First-principles data

ScZn2In [P4/mmm] by r²SCAN → states at the Fermi level 0.58 per eV per atom
tetragonal AlPd6Te [P4/mmm] by r²SCAN → states at the Fermi level 0.46 per eV per atom
tetragonal Zn2Zr3 [P4/mmm] by r²SCAN → states at the Fermi level 0.55 per eV per atom
cubic Ni4LaP12 [Im-3] by r²SCAN → states at the Fermi level 0.57 per eV per atom
rhombohedral NiV3Zr2 [R-3m] by r²SCAN → states at the Fermi level 0.98 per eV per atom
monoclinic IrLa3Ca [C2] by r²SCAN → states at the Fermi level 0.96 per eV per atom
cubic Cu3K4CsF12 [Im-3] by r²SCAN → states at the Fermi level 0.75 per eV per atom
Co2AlSi [P4/mmm] by r²SCAN → states at the Fermi level 0.24 per eV per atom
rhombohedral PdRh2NiSc4 [R-3m] by r²SCAN → states at the Fermi level 0.56 per eV per atom
cubic Zn2CuZr [F-43m] by r²SCAN → states at the Fermi level 0.32 per eV per atom
monoclinic IrRhB [P21/m] by r²SCAN → states at the Fermi level 0.57 per eV per atom
orthorhombic Zn5Au5Y2 [Pmmm] by r²SCAN → states at the Fermi level 0.44 per eV per atom
BaV2As2 [I4/mmm] by r²SCAN → states at the Fermi level 0.42 per eV per atom
monoclinic Sn2CaBa2 [C2/m] by r²SCAN → states at the Fermi level 0.078 per eV per atom
orthorhombic Zn2PtZr [Cmcm] by r²SCAN → states at the Fermi level 0.61 per eV per atom
tetragonal ZnAg4Y5 [P4/mmm] by r²SCAN → states at the Fermi level 0.60 per eV per atom
FeB-type YNi [Pnma] by r²SCAN → states at the Fermi level 0.70 per eV per atom
monoclinic Ga2Cu4Y3 [C2/m] by r²SCAN → states at the Fermi level 0.66 per eV per atom
trigonal In2Pt3PdLa2 [P3m1] by r²SCAN → states at the Fermi level 0.47 per eV per atom
hexagonal Ni2YB [P6222] by r²SCAN → states at the Fermi level 0.28 per eV per atom
rhombohedral Rh7Ba3B2 [R-3m] by r²SCAN → states at the Fermi level 0.52 per eV per atom
AgInGa [Pmmm] by r²SCAN → states at the Fermi level 0.30 per eV per atom
EuBiO2(NO3) [Cm] by r²SCAN → states at the Fermi level 0.52 per eV per atom
monoclinic Bi3Au8Ba3 [C2/m] by r2SCAN+rVV10 → states at the Fermi level 0.34 per eV per atom
orthorhombic AuTm2 [Pnma] by r²SCAN → states at the Fermi level 0.71 per eV per atom
tetragonal Ag2PtMg [P4/mmm] by r²SCAN → states at the Fermi level 0.24 per eV per atom
orthorhombic Cu3RhLa2 [Pmm2] by r²SCAN → states at the Fermi level 0.64 per eV per atom
monoclinic RuLa8Ge2 [C2/m] by r²SCAN → states at the Fermi level 0.92 per eV per atom
monoclinic TlPd2Ba6Br3 [C2/m] by r2SCAN+rVV10 → states at the Fermi level 0.48 per eV per atom
hexagonal Sn2Ni6P [P-62m] by r²SCAN → states at the Fermi level 0.24 per eV per atom
hexagonal La10Ge3Te3 [P-62m] by r²SCAN → states at the Fermi level 0.69 per eV per atom
tetragonal Rh2LaB2C [I4/mmm] by r²SCAN → states at the Fermi level 0.33 per eV per atom